Computed values

r²SCAN+U shifted to the HSE06 gap run on Ni2Mn3V(PO4)6 in P1 finished: theoretical energy difference ΔE (absorption onset minus band gap) = 0.20 eV, photon energy at which the direct absorption coefficient reaches 10 μm⁻¹ = 2.49 eV, direct contribution to the absorption coefficient at 589 nm = 0.00 per μm, ideal solar cell efficiency for a 0.5 μm thick absorber with direct absorption only = 13.7 %
r²SCAN+rVV10 shifted to the HSE06 gap run on C13H8CuN7S in P21/m finished: theoretical energy difference ΔE (absorption onset minus band gap) = 0.08 eV, photon energy at which the direct absorption coefficient reaches 10 μm⁻¹ = 1.63 eV, direct contribution to the absorption coefficient at 589 nm = 16 per μm, ideal solar cell efficiency for a 0.5 μm thick absorber with direct absorption only = 31.1 %
r²SCAN shifted to the HSE06 gap+SOC run on strontium bismuth sulfide (Sr4Bi2S) in I4/mmm, #139 finished: theoretical energy difference ΔE (absorption onset minus band gap) = 0.26 eV, photon energy at which the direct absorption coefficient reaches 10 μm⁻¹ = 1.41 eV, direct contribution to the absorption coefficient at 589 nm = 23 per μm, ideal solar cell efficiency for a 0.5 μm thick absorber with direct absorption only = 12.2 %
r²SCAN shifted to the HSE06 gap run on strontium bismuth platinum oxide (Sr2BiPtO6) in C2/m, #12 finished: theoretical energy difference ΔE (absorption onset minus band gap) = 0.15 eV, photon energy at which the direct absorption coefficient reaches 10 μm⁻¹ = 2.09 eV, ideal solar cell efficiency for a 0.5 μm thick absorber with direct absorption only = 19.2 %
r²SCAN shifted to the HSE06 gap run on Sr3NbN3 in P63/m finished: theoretical energy difference ΔE (absorption onset minus band gap) = 0.07 eV, photon energy at which the direct absorption coefficient reaches 10 μm⁻¹ = 1.52 eV, direct contribution to the absorption coefficient at 589 nm = 23 per μm, ideal solar cell efficiency for a 0.5 μm thick absorber with direct absorption only = 30.3 %
r²SCAN+rVV10 shifted to the HSE06 gap run on CsCoScSe3 in Cmcm finished: theoretical energy difference ΔE (absorption onset minus band gap) = 0.01 eV, photon energy at which the direct absorption coefficient reaches 10 μm⁻¹ = 2.44 eV, direct contribution to the absorption coefficient at 589 nm = 0.00 per μm, ideal solar cell efficiency for a 0.5 μm thick absorber with direct absorption only = 20.1 %
r²SCAN+rVV10 shifted to the HSE06 gap run on Ba3GeAs4 in Pnma, #62 finished: theoretical energy difference ΔE (absorption onset minus band gap) = 0.04 eV, photon energy at which the direct absorption coefficient reaches 10 μm⁻¹ = 1.35 eV, direct contribution to the absorption coefficient at 589 nm = 31 per μm, ideal solar cell efficiency for a 0.5 μm thick absorber with direct absorption only = 31.7 %
r²SCAN+rVV10 shifted to the HSE06 gap run on thallium gallium protactinium chloride (Tl2GaPaCl8) in P2/m, #10 finished: theoretical energy difference ΔE (absorption onset minus band gap) = 0.36 eV, photon energy at which the direct absorption coefficient reaches 10 μm⁻¹ = 2.39 eV, direct contribution to the absorption coefficient at 589 nm = 0.26 per μm, ideal solar cell efficiency for a 0.5 μm thick absorber with direct absorption only = 12.9 %